compound; symmetry; method; remark; result
cubic MnFe₃Co₄; Im3̄m, cubic; DFT (r2SCAN); -; cell volume (Z = 2) 184.0 Å³
orthorhombic V₃Rh₅; Amm2, orthorhombic; HSE12; -; cell volume (16 atoms) 209.6 Å³
cubic Ba₃MgO; Pm3̄m, cubic; LAK; -; "cell volume 181.6 Å³; number of formula units Z 1; volume per atom 36.33 Å³"
orthorhombic BaLaPd₆Au₄; Immm, orthorhombic; HISS; -; "cell volume 482.3 Å³; number of atoms in the cell 24"
Li3BiS3; R-3; DFT (r2SCAN); -; "cell volume (hexagonal axes, Z = 6) 858.1 Å³; volume per atom 20.43 Å³"
rhombohedral ScSbSe₂Te; R3m, rhombohedral; PBE+D3(BJ); -; "cell volume (hexagonal axes) 393.4 Å³; number of atoms in the cell 15"
rhombohedral InGa₃N₂Sb₂; R3m, rhombohedral; DFT (r2SCAN); -; "cell volume (hexagonal axes, 24 atoms) 494.0 Å³; volume per atom 20.58 Å³"
CsCl-type NiMn; -; DFT (PBEsol); -; cell volume (Z = 1) 23.75 Å³
cubic LaGdAl₄; F4̄3m, cubic; DFT (r2SCAN); -; "cell volume 515.5 Å³; number of atoms in the cell 24; volume per atom 21.48 Å³"
Co2TiAl; P4/mmm; DFT (PBEsol); -; cell volume (Z = 1) 47.83 Å³
hexagonal Pt₃Pd₃Ge₂Si; P6̄, hexagonal; DFT (PBEsol); -; cell volume (9 atoms) 133.3 Å³
LaSc2ZnN; P4/mmm; DFT (PBEsol); -; cell volume (Z = 1) 97.53 Å³
W2CrReO12; I4/mmm; DFT (PBE); -; "cell volume (32 atoms) 431.7 Å³; volume per atom 13.49 Å³"
monoclinic Si₈GeC₃; Pm, monoclinic; GFN1-xTB (tight binding); -; cell volume (Z = 1) 196.8 Å³
rhombohedral CsPd₂O₃; R3̄m, rhombohedral; DFT (PBEsol); -; cell volume (hexagonal axes, 36 atoms) 661.0 Å³
CuAl6; C2/m; DFT (PBEsol); -; "cell volume 215.0 Å³; number of atoms in the cell 14"
Mn6Ni16As7; Fm-3m; DFT (r2SCAN); -; cell volume (Z = 4) 1429 Å³
β-MnS; F4̄3m, cubic; vdW-DF3-opt2; -; "cell volume 158.8 Å³; number of atoms in the cell 8"
orthorhombic DyAsO; Imm2, orthorhombic; DFT (r2SCAN); -; "cell volume 219.8 Å³; number of atoms in the cell 12"
ThTi2H6; R3; DFT (PBEsol); -; "cell volume (hexagonal axes) 472.5 Å³; number of formula units Z 6; volume per atom 8.750 Å³"
aragonite CaCO3; Pnma; DFT (r2SCAN); -; cell volume (Z = 4) 224.2 Å³
Nd2O2Se; P-3m1; DFT (PBEsol); not the ground state; "cell volume 91.93 Å³; number of formula units Z 1; volume per atom 18.39 Å³"
cubic SrZn₃O₄; Pm3̄m, cubic; OFR2; -; "cell volume 94.91 Å³; number of formula units Z 1"
tetragonal PdPtAuH; I4mm, tetragonal; r2SCAN+rVV10; -; "cell volume 99.84 Å³; number of formula units Z 2; volume per atom 12.48 Å³"
Rh2PtCu3; Amm2; optB88-vdW; -; "cell volume 161.0 Å³; number of atoms in the cell 12; volume per atom 13.42 Å³"
orthorhombic Sr₃Pt₂In₂; Pbcm, orthorhombic; DFT (r2SCAN); -; cell volume (Z = 4) 779.8 Å³
tetragonal SnF₄; I4/mmm, tetragonal; OFR2; -; cell volume (Z = 2) 130.6 Å³
Mg3Ta2TiOs6; Cmmm; vdW-DF-cx; -; "cell volume (Z = 2) 364.4 Å³; volume per atom 15.19 Å³"
tetragonal UNiSn₅; P4/mmm, tetragonal; DFT (PBEsol); -; cell volume (7 atoms) 155.7 Å³
monoclinic Rb₂(OH)Br; P2₁/m, monoclinic; r2SCAN+rVV10; -; cell volume (Z = 2) 254.7 Å³
scacchite (MnCl₂); R3̄m, rhombohedral; DFT (r2SCAN); -; "cell volume (hexagonal axes, Z = 3) 214.4 Å³; volume per atom 23.82 Å³"
cubic CuZn; P2₁3, cubic; DFT (r2SCAN); -; "cell volume 102.4 Å³; number of atoms in the cell 8"